Calculated properties

According to DFT (r2SCAN), tetragonal ZrMoNi<sub>2</sub>Si<sub>4</sub> (No. 99) has a unit cell volume of 112.3 Å³ and a number of formula units Z of 1.
According to DFT (PBE), CoCu (C2/m) has a unit cell volume of 92.15 Å³ and a number of formula units Z of 4.